Simulation summary

Hf$_{15}$PdC$_{8}$N$_{8}$ (space group No. 1) by DFT-r2SCAN -> total magnetic moment 0.00 μB/formula unit